Task: estimate the HSE06 + spin-orbit coupling result for free carriers (electrons) in Ti2Ba3O7 (I4/mmm).
Answer: maximum PF/τ at 300 K 8.4 ×10¹⁰ W/(m K² s), maximum PF/τ at 600 K 20 ×10¹⁰ W/(m K² s) and maximum PF/τ at 900 K 30 ×10¹⁰ W/(m K² s)

Task: estimate the HSE06 + spin-orbit coupling result for free carriers (electrons) in SnSr2 (Pnma).
Answer: maximum PF/τ at 300 K 8.3 ×10¹⁰ W/(m K² s), maximum PF/τ at 600 K 25 ×10¹⁰ W/(m K² s) and maximum PF/τ at 900 K 44 ×10¹⁰ W/(m K² s)

Task: estimate the HSE06 + spin-orbit coupling result for hole transport in TeSeO4 (Cc).
Answer: maximum PF/τ at 300 K 18 ×10¹⁰ W/(m K² s), maximum PF/τ at 600 K 29 ×10¹⁰ W/(m K² s) and maximum PF/τ at 900 K 37 ×10¹⁰ W/(m K² s)

Q: What does HSE06 + spin-orbit coupling give for electrons in Sr3GeS4 (Pmn21)?
A: The maximum power factor per unit relaxation time (PF/τ) for Seebeck magnitudes ≥ 100 μV/K at 600 K is 21 ×10¹⁰ W/(m K² s).

Q: What does HSE06 + spin-orbit coupling give for free carriers (electrons) in V4Bi3YO16 (C222)?
A: The maximum PF/τ at 300 K is 14 ×10¹⁰ W/(m K² s), the maximum PF/τ at 600 K is 23 ×10¹⁰ W/(m K² s) and the maximum PF/τ at 900 K is 29 ×10¹⁰ W/(m K² s).

Q: What does r²SCAN + spin-orbit coupling give for hole transport in Mg2TeO5 (C2/c)?
A: The maximum PF/τ at 300 K is 11 ×10¹⁰ W/(m K² s), the maximum PF/τ at 600 K is 19 ×10¹⁰ W/(m K² s) and the maximum PF/τ at 900 K is 22 ×10¹⁰ W/(m K² s).

Task: estimate the r²SCAN + spin-orbit coupling result for free carriers (electrons) in In3ZnAsTe4 (P1).
Answer: maximum power factor per unit relaxation time (PF/τ) for Seebeck magnitudes ≥ 100 μV/K at 300 K 1.2 ×10¹⁰ W/(m K² s) and maximum power factor per unit relaxation time (PF/τ) for Seebeck magnitudes ≥ 100 μV/K at 600 K 22 ×10¹⁰ W/(m K² s)

Task: estimate the r²SCAN + spin-orbit coupling result for hole transport in Sc2Ba3O5F2 (I4/mmm).
Answer: maximum PF/τ at 300 K 9.9 ×10¹⁰ W/(m K² s), maximum PF/τ at 600 K 22 ×10¹⁰ W/(m K² s) and maximum PF/τ at 900 K 36 ×10¹⁰ W/(m K² s)